{"formula": "Co4Pd", "sg": "R-3m", "xc": "r2SCAN", "cell volume (hexagonal axes) [Å³]": 176.6, "number of atoms in the cell": 15, "volume per atom [Å³]": 11.77}
{"formula": "TiAuGa", "sg": "P-6m2", "xc": "PBEsol", "volume of the conventional unit cell (6 atoms) [Å³]": 96.14, "volume per atom [Å³]": 16.02}
{"formula": "platinum", "xc": "PBEsol", "unit-cell volume (4 atoms) [Å³]": 60.07, "volume per atom [Å³]": 15.02}
{"formula": "Li2ZrI6", "sg": "R-3", "xc": "rVV10", "unit-cell volume (hexagonal axes) [Å³]": 918.8, "number of atoms in the cell": 27, "volume per atom [Å³]": 34.03}